{"compound": "LiScNiSi", "space_group": "F-43m", "method": "Hartree-Fock", "frequency of the lowest Γ-point optical mode (negative values denote imaginary frequencies) [cm-1]": 176.5}
{"compound": "trigonal Mg2HgZnTe4", "space_group": "#156", "method": "PET-OMat-S (machine-learned potential)", "frequency of the lowest Γ-point optical mode (negative values denote imaginary frequencies) [cm-1]": 21.93, "Tr(κL)/3 at 300 K [W/m·K]": 2.243, "κph(300 K) perpendicular to the c axis [W/m·K]": 2.628, "c-axis κ_lat at 300 K [W/m·K]": 1.473, "mean phonon thermal conductivity κph at 300 K, excluding phonon-isotope scattering [W/m·K]": 2.282}
{"compound": "InAl6Sb3As4", "space_group": "C2/m", "system": "at 8 GPa", "method": "r2SCAN", "frequency of the lowest Γ-point optical mode (negative values denote imaginary frequencies) [cm-1]": 53.81}
{"compound": "tetragonal Hf2Ge", "space_group": "#140", "method": "HISS", "frequency of the lowest Γ-point optical mode (negative values denote imaginary frequencies) [cm-1]": 80.47}
{"compound": "Mn3Ni2", "space_group": "P4/mmm", "method": "PET-OMat-S (machine-learned potential)", "remark": "doubtful: it relaxed to a cell whose proportions differ from the given one's by over 8%", "frequency of the lowest Γ-point optical mode (negative values denote imaginary frequencies) [cm-1]": 67.84}
{"compound": "orthorhombic MgO2", "space_group": "#63", "method": "PBEsol", "frequency of the lowest Γ-point optical mode (negative values denote imaginary frequencies) [cm-1]": -141.7}
{"compound": "cubic CaIn2O4", "space_group": "#227", "method": "PBEsol", "frequency of the lowest Γ-point optical mode (negative values denote imaginary frequencies) [cm-1]": 90.25, "average high-frequency dielectric constant": 4.074, "directionally averaged long-wavelength refractive index": 2.018, "birefringence (ne − no)": 0.000}
{"compound": "rhombohedral YZn2SbO6", "space_group": "#146", "method": "SevenNet-0 (machine-learned potential)", "frequency of the lowest Γ-point optical mode (negative values denote imaginary frequencies) [cm-1]": 82.96}
{"compound": "tetragonal AgZnAsS4", "space_group": "#82", "method": "r2SCAN", "frequency of the lowest Γ-point optical mode (negative values denote imaginary frequencies) [cm-1]": 54.73, "average high-frequency dielectric constant": 6.685, "directionally averaged long-wavelength refractive index": 2.586, "birefringence (ne − no)": -0.036}
{"compound": "rhombohedral Cd5PbSSe5", "space_group": "#146", "method": "HSE06", "frequency of the lowest Γ-point optical mode (negative values denote imaginary frequencies) [cm-1]": 29.62}
{"compound": "rhombohedral YScN2", "space_group": "#160", "method": "PET-MAD-S 1.6 (machine-learned potential)", "frequency of the lowest Γ-point optical mode (negative values denote imaginary frequencies) [cm-1]": 70.62}
{"compound": "wurtzite InSb", "space_group": "P63mc", "system": "-4.5% biaxial strain in the (0001) plane", "experimental value": "InSb (F-43m): thermal conductivity = 18 W/(m K) (1e+17 carriers per cm³, 273 K, n-type); unstrained InSb (F-43m): thermal conductivity = 16 W/(m K) (300 K, lattice part); unstrained InSb (zincblende, F-43m): thermal conductivity = 17 W/(m K) (298 K)", "method": "r2SCAN", "frequency of the lowest Γ-point optical mode (negative values denote imaginary frequencies) [cm-1]": 28.98, "Tr(κL)/3 at 300 K [W/m·K]": 11.23, "κph(300 K) perpendicular to the c axis [W/m·K]": 10.39, "c-axis κ_lat at 300 K [W/m·K]": 12.91, "mean phonon thermal conductivity κph at 300 K, excluding phonon-isotope scattering [W/m·K]": 11.28}
{"compound": "tetragonal ordered Sc0.8Al0.2N", "space_group": "#87", "method": "r2SCAN", "frequency of the lowest Γ-point optical mode (negative values denote imaginary frequencies) [cm-1]": -65.25}
{"compound": "half-Heusler MgPtSn", "method": "LDA", "frequency of the lowest Γ-point optical mode (negative values denote imaginary frequencies) [cm-1]": 149.8}
{"compound": "tetragonal Fe2CoGe", "space_group": "#123", "method": "HSE06", "remark": "doubtful", "frequency of the lowest Γ-point optical mode (negative values denote imaginary frequencies) [cm-1]": 172.4}
{"compound": "ScSeF", "space_group": "C2/m", "method": "rVV10", "frequency of the lowest Γ-point optical mode (negative values denote imaginary frequencies) [cm-1]": 85.72}
{"compound": "1T-PtS2", "system": "(10-10) in-plane biaxial strain of +1.5%", "method": "GFN1-xTB (tight binding)", "frequency of the lowest Γ-point optical mode (negative values denote imaginary frequencies) [cm-1]": 184.7}
{"compound": "Mg2HfO4", "space_group": "C2/m", "method": "PBEsol", "frequency of the lowest Γ-point optical mode (negative values denote imaginary frequencies) [cm-1]": 141.3, "Tr(κL)/3 at 300 K [W/m·K]": 13.43, "mean phonon thermal conductivity κph at 300 K, excluding phonon-isotope scattering [W/m·K]": 13.53}
{"compound": "trigonal ordered In0.25Al0.75P", "space_group": "#156", "system": "shear strain of +2.25% between the [0001] and [1-100] directions", "method": "r2SCAN", "frequency of the lowest Γ-point optical mode (negative values denote imaginary frequencies) [cm-1]": 60.64, "average high-frequency dielectric constant": 7.800, "directionally averaged long-wavelength refractive index": 2.793}
{"compound": "YLuV2O8", "space_group": "I-4", "system": "on the lattice of LuInV2O8", "method": "PBEsol", "frequency of the lowest Γ-point optical mode (negative values denote imaginary frequencies) [cm-1]": 131.3}
{"compound": "monoclinic Sr2ZnCd3Sn2Si2", "space_group": "#5", "system": "keeping the Sr2ZnCd3Ge2Si2 lattice", "method": "PET-OMat-S (machine-learned potential)", "frequency of the lowest Γ-point optical mode (negative values denote imaginary frequencies) [cm-1]": -53.37}
{"compound": "rhombohedral BiAlF6", "space_group": "#148", "system": "at a pressure of 8 GPa", "method": "r2SCAN", "frequency of the lowest Γ-point optical mode (negative values denote imaginary frequencies) [cm-1]": 99.41}
{"compound": "hexagonal BaPtZn", "space_group": "#194", "system": "+1% [11-20] uniaxial strain", "method": "HSE06", "frequency of the lowest Γ-point optical mode (negative values denote imaginary frequencies) [cm-1]": 47.73}
{"compound": "Mg2CuAlSe4", "space_group": "I-42m", "method": "PET-OMAD-S (machine-learned potential)", "frequency of the lowest Γ-point optical mode (negative values denote imaginary frequencies) [cm-1]": 64.83, "Tr(κL)/3 at 300 K [W/m·K]": 5.347, "κph(300 K) perpendicular to the c axis [W/m·K]": 5.655, "c-axis κ_lat at 300 K [W/m·K]": 4.731, "mean phonon thermal conductivity κph at 300 K, excluding phonon-isotope scattering [W/m·K]": 5.462}
{"compound": "MnFeIrSn", "space_group": "Pmmm", "method": "MACE-MPA-0 (machine-learned potential)", "frequency of the lowest Γ-point optical mode (negative values denote imaginary frequencies) [cm-1]": 91.92}
{"compound": "cubic Au3NbTe4", "space_group": "#215", "method": "PBEsol", "frequency of the lowest Γ-point optical mode (negative values denote imaginary frequencies) [cm-1]": 37.77, "birefringence (ne − no)": 0.000}
{"compound": "delta-Pd2Al3", "space_group": "#164", "system": "+2% (11-20) biaxial strain, out-of-plane dimension fixed", "method": "HSE06", "frequency of the lowest Γ-point optical mode (negative values denote imaginary frequencies) [cm-1]": 133.2}
{"compound": "monoclinic Na3AgBr3I", "space_group": "#8", "method": "r2SCAN", "frequency of the lowest Γ-point optical mode (negative values denote imaginary frequencies) [cm-1]": 30.47, "average high-frequency dielectric constant": 2.650, "directionally averaged long-wavelength refractive index": 1.628}
{"compound": "tetragonal ordered Cs1.5Rb0.5Te", "space_group": "#115", "system": "+1.5% (001) biaxial strain, out-of-plane dimension fixed", "method": "vdW-DF3-opt1", "frequency of the lowest Γ-point optical mode (negative values denote imaginary frequencies) [cm-1]": 37.24}
{"compound": "Cu5In", "space_group": "C2/m", "method": "r2SCAN", "frequency of the lowest Γ-point optical mode (negative values denote imaginary frequencies) [cm-1]": 75.77}
{"compound": "W3VSi2C6", "space_group": "P3m1", "method": "PET-MAD-S 1.6 (machine-learned potential)", "frequency of the lowest Γ-point optical mode (negative values denote imaginary frequencies) [cm-1]": 40.73}
{"compound": "tetragonal NiCu3Al4", "space_group": "#123", "method": "SOGGA", "frequency of the lowest Γ-point optical mode (negative values denote imaginary frequencies) [cm-1]": 106.8}